Calculated properties

When Sr2AlRuO6 (space group Fm-3m) is calculated with DFT-HSE06, the clamped-ion dielectric permittivity ε(∞) is 5.17, the refractive index is 2.27, the refractive index anisotropy (Δn) is 0.000, the normal-incidence reflectivity from ε∞ is 0.151 and the αe is 15.8 Å³ per formula unit.